Cr4OF11 (C2) by r2SCAN+U -> upper-bound estimate of the polarization reversal barrier Eb 56.9 meV/atom
Ca4LaO(BO3)3 (Cm) by r2SCAN -> upper-bound estimate of the polarization reversal barrier Eb 157 meV/atom, upper bound on the polar well depth 137 meV/atom, upper bound on the theoretical polarization switching field 167 MV/cm, energy of the nonpolar reference structure relative to the polar phase 137 meV/atom
GdY3O6 (C2) by r2SCAN -> upper-bound estimate of the polarization reversal barrier Eb 174 meV/atom, upper bound on the polar well depth 159 meV/atom, energy of the nonpolar reference structure relative to the polar phase 159 meV/atom
monoclinic Ca₂Al₂SiO₇ (C2AS) (P2₁, No. 4) by r2SCAN -> upper-bound estimate of the polarization reversal barrier Eb 139 meV/atom, upper bound on the polar well depth 98.8 meV/atom, upper bound on the theoretical polarization switching field 639 MV/cm, energy of the nonpolar reference structure relative to the polar phase 98.8 meV/atom
hexagonal BaLa₄Si₃O₁₃ (P6₃, No. 173) by r2SCAN -> upper-bound estimate of the polarization reversal barrier Eb 111 meV/atom, upper bound on the polar well depth 111 meV/atom, energy of the nonpolar reference structure relative to the polar phase 111 meV/atom